First-principles data

- PdCr2O6 (Pnnm, no. 58), absolute temperature 600 K: r2SCAN+U frequency below which heat is carried in 100 nm grains (50%) 120 cm-1, frequency below which heat is carried in 100 nm grains (90%) 281 cm-1
- K2Sn2Si2O7 (P-3m1, no. 164), absolute temperature 600 K: DFT-r2SCAN frequency below which heat is carried in 100 nm grains (50%) 71 cm-1, frequency below which heat is carried in 100 nm grains (90%) 443 cm-1
- T′-phase Nd2CuO4, absolute temperature 300 K: DFT-r2SCAN frequency below which heat is carried in 100 nm grains (50%) 115 cm-1, frequency below which heat is carried in 100 nm grains (90%) 422 cm-1
- Ba2CuTaO6 (Fm-3m), at 300 K: DFT-r2SCAN frequency below which heat is carried in 100 nm grains (50%) 90 cm-1, frequency below which heat is carried in 100 nm grains (90%) 331 cm-1